Computed values

Crystal & Space group & Theory & Result \\
\hline
Re-Rh-Pt compound ReRhPt & Imm2, no. 44 & r²SCAN & unit cell volume 86.10 Å³; number of atoms in the cell 6 \\
Ca-Pt-Ga-Sn compound CaPtGa$_2$Sn & Fmm2, no. 42 & mBEEF & unit cell volume 422.1 Å³; number of atoms in the cell 20 \\
titanium vanadium carbide TiV$_3$C$_2$ & P3m1, no. 156 & GGA-PBEsol & unit cell volume (6 atoms) 66.30 Å³ \\
Ta3Cr2NbC6 & Pmm2 & GGA-PBEsol & unit cell volume 123.9 Å³; number of formula units Z 1 \\
CaZnAsH & P3m1 & GGA-PBE & unit cell volume 69.20 Å³; number of formula units Z 1 \\
cesium rubidium palladium silicide CsRbPdSi$_2$ & P3m1, no. 156 & GGA-PBEsol & unit cell volume 207.7 Å³; number of atoms in the cell 5; volume per atom 41.53 Å³ \\
Y-Zn compound Y$_2$Zn & Pnma, no. 62 & r²SCAN & unit cell volume 310.7 Å³; number of formula units Z 4 \\
Fe-Ga compound FeGa & P4/mmm, no. 123 & r²SCAN & unit cell volume (Z = 1) 25.76 Å³ \\
Mo2N & R-3m & GGA-PBE & unit cell volume (hexagonal axes) 108.9 Å³; number of atoms in the cell 9 \\
SnLu$_6$Sr$_6$Rb$_8$Te$_7$O$_{42}$ & P$\bar{1}$, no. 2 & r²SCAN & unit cell volume 966.7 Å³; number of atoms in the cell 70; volume per atom 13.81 Å³ \\
Ca$_4$SeS$_2$Te & Pmmm, no. 47 & GGA-PBEsol & unit cell volume (8 atoms) 203.1 Å³ \\
VRb$_2$F$_2$Cl$_4$ & C2/m, no. 12 & GGA-PBEsol & unit cell volume 451.9 Å³; number of atoms in the cell 18; volume per atom 25.10 Å³ \\
calcium lanthanum hafnium oxide CaLa$_2$HfO$_6$ & P2$_1$/c, no. 14 & SevenNet-l3i5 (machine-learned potential) & unit cell volume 294.2 Å³; number of formula units Z 2 \\
strontium zinc tin germanide SrZn$_2$SnGe & I4mm, no. 107 & HISS & unit cell volume 225.2 Å³; number of atoms in the cell 10 \\
SnGd$_2$S$_2$Br$_4$ & P$\bar{3}$m1, no. 164 & r²SCAN+rVV10 & unit cell volume (Z = 1) 273.3 Å³ \\
Sb$_4$Se$_4$BrCl$_3$ & Cm, no. 8 & r²SCAN+D3(BJ)-ATM & unit cell volume 691.6 Å³; number of formula units Z 2 \\
Ti4ZrV3C4 & R3m & HSE & unit cell volume (hexagonal axes, 36 atoms) 453.6 Å³ \\
LiGeTaO$_5$ & C2/c, no. 15 & SevenNet-l3i5 (machine-learned potential) & unit cell volume 416.0 Å³; number of atoms in the cell 32; volume per atom 13.00 Å³ \\
wurtzite indium monoantimonide & P6$_3$mc, no. 186 & LDA & unit cell volume 135.9 Å³; number of formula units Z 2 \\
cesium copper sulfide CsCu$_4$S$_3$ & P4/mmm, no. 123 & r²SCAN & unit cell volume 150.9 Å³; number of formula units Z 1 \\
TaMo & P4/nmm & EAM (force field) & unit cell volume (Z = 4) 133.8 Å³ \\
tungsten molybdenum telluride WMoTe$_4$ & C2/m, no. 12 & rev-vdW-DF2 & unit cell volume (24 atoms) 609.9 Å³ \\
molybdenum silicide Mo$_3$Si$_4$ & I4/mmm, no. 139 & r²SCAN & unit cell volume (Z = 2) 191.9 Å³ \\
Ga$_2$Te$_2$S$_3$ & C2/m, no. 12 & r²SCAN+D3(BJ) & unit cell volume 359.6 Å³; number of atoms in the cell 14; volume per atom 25.69 Å³ \\